{"formula": "Ge1 O6 Ta1 Y1", "sg": "P-31c", "xc": "HSE06+BSE", "ground-state direct-exciton binding energy [eV]": 0.632, "refractive index at 589 nm including excitonic effects": 2.134}